First-principles data

At the self-consistent phonons (a learned potential corrected by r²SCAN+rVV10, on DFT's structure as the potential relaxed it when warm) level, Ni6CuO12 (C2/m) (temperature: 600) shows a static frequency of the softest supercell mode at 600 K from SCPH with an r2SCAN-corrected MLIP of 29 cm^-1, a lowest static phonon frequency among unit-cell-doubling modes at 600 K from SCPH using an r²SCAN-corrected interatomic potential of 101 cm^-1, a lowest static optical phonon frequency at Γ (SCPH, r²SCAN-corrected potential, 600 K) of 29 cm^-1, a SCPH anharmonicity parameter σ at T = 600 K with quantum nuclear motion, using an interatomic potential corrected to the r2SCAN level of 0.33, a SCPH phonon free energy at 600 K using a machine-learned potential corrected to r2SCAN of -13.3 meV/atom and a vibrational entropy at 600 K by SCPH in a potential corrected to r2SCAN of 542 J/(mol K).